| Formula | Symmetry | Case | Functional | Result |
|---|---|---|---|---|
| Ca2CdSe3 | Immm | - | vdW-DF3-opt2 | lowest optical-branch frequency at the BZ center (negative for an imaginary mode) -62.24 cm^-1 |
| MoAl3(001) slab | #12 | Al termination above Al and Mo | DFT (r2SCAN) | outward shift δz of outer Al atoms with respect to mid-slab -0.14 angstrom |
| Bi4Mn6O19 | #197 | - | r2SCAN+U | Vzz at the Bi nucleus 5.68 ×10²¹ V/m²; asymmetry parameter of the electric field gradient at Bi 0.00; abs(CQ) for Bi 58.0 MHz; highest ν_NQR(Bi) 9.66 MHz; Vzz at the Mn nucleus 1.40 ×10²¹ V/m²; asymmetry parameter of the electric field gradient at Mn 0.40 |
| BaIn2Sb | #99 | - | r2SCAN+rVV10 | unscreened Drude plasma frequency ħω_p 2.96 eV; lowest principal unscreened plasma frequency 0.89 eV; position of the lowest plasmon resonance 0.68 eV; interband threshold energy Eib 0.77 eV; transparency window width above the plasmon energy 0.09 eV; solar absorptivity of the opaque material 51 % |
| Ti3PtC | #63 | - | DFT (r2SCAN) | Bader volume averaged over Ti sites 10.3 Å³; Bader volume averaged over Pt sites 26.4 Å³; Bader volume averaged over C sites 13.4 Å³ |
| LiNi2Cu9 | #164 | - | DFT (r2SCAN) | formation energy per atom 0.0 eV atom⁻¹ |
| Na6MnBr8 | Fm-3m | - | r2SCAN with spin–orbit coupling | MAE/V -0.0041 MJ/m³; magnetic anisotropy ΔE -0.010 meV per magnetic atom |
| SrAlSn | #194 | - | DFT (r2SCAN) | formation energy per atom -0.5 eV atom⁻¹ |